First-principles data

Task: estimate the r2SCAN+rVV10 result for amorphous In47Zn27Zr16Ga10 oxide (remark: a learned potential made the glass).
Answer: density 6.18 g/cm³

Q: What does r2SCAN+D3(BJ) give for Zr2Sn3S4Se6 [P3m1]?
A: The density is 5.106 g/cm³, the mean distance to the nearest neighbour is 2.643 Å, the lattice constant a is 3.754 Å and the mean distance from the Zr site to its 6 nearest neighbours is 2.632 Å.

Q: What does DFT-r2SCAN give for Li11Nb12O36 [P1]?
A: The density is 4.60 g/cm³, the energy above competing phases is 29 meV/atom and the cohesive energy is 6.09 eV/atom.

Task: estimate the DFT-r2SCAN result for Ru3IrGa4 [R-3m].
Answer: density 11.84 g/cm³, mean distance to the nearest neighbour 2.589 Å, lattice constant a 4.249 Å, lattice constant c 20.84 Å and mean distance from the Ir site to its 14 nearest neighbours 2.777 Å

Task: estimate the DFT-r2SCAN result for Hf2V3Cu [R-3m].
Answer: density 10.06 g/cm³, mean distance to the nearest neighbour 2.670 Å, lattice constant a 5.017 Å, lattice constant c 13.02 Å and mean distance from the Cu site to its 6 nearest neighbours 2.609 Å

Task: estimate the r2SCAN+rVV10 result for amorphous Hf-La-O-N (cation ratio Hf:La = 70:30, N/(N+O) = 0.5) (remark: a learned potential made the glass).
Answer: density 8.72 g/cm³

Task: estimate the DFT-r2SCAN result for MgB2O4 [P21/c].
Answer: density 3.29 g/cm³, energy above competing phases 45 meV/atom and cohesive energy 6.32 eV/atom

Q: What does r2SCAN+rVV10 give for Hf3P2S3 [P3m1]?
A: The density is 7.00 g/cm³, the energy above competing phases is 57 meV/atom, the cohesive energy is 6.08 eV/atom and the states at Fermi level is 0.20 per eV per atom.

Task: estimate the r2SCAN+rVV10 result for stannite Cu2ZnSiTe4 [I-42m].
Answer: density 5.80 g/cm³, energy above competing phases 11 meV/atom and cohesive energy 3.30 eV/atom
In the lab, it shows a density of 5.77 g/cm³ (stannite, 300 K, X-ray).

Q: What does DFT-r2SCAN give for In3GaBi4 [P-43m]?
A: The density is 7.035 g/cm³, the mean distance to the nearest neighbour is 2.834 Å, the lattice constant a is 6.657 Å and the mean distance from the Bi site to its 4 nearest neighbours is 2.884 Å.

Q: What does DFT-r2SCAN give for thortveitite-type In2Ge2O7?
A: The density is 5.64 g/cm³, the energy above competing phases is 12 meV/atom and the cohesive energy is 4.75 eV/atom.

Q: What does r2SCAN+rVV10 give for ZnAl2Te4 [I-4]?
A: The density is 4.91 g/cm³, the energy above competing phases is -24 meV/atom and the cohesive energy is 3.29 eV/atom.
In the lab, it shows a density of 4.95 g/cm³ (defect chalcopyrite (uncertain)).